We ran HSE on Zr$_2$PdAl$_3$ [R$\bar{3}$m] and found that its lowest optical-branch frequency at the BZ center (negative for an imaginary mode) is 118.3 cm⁻¹.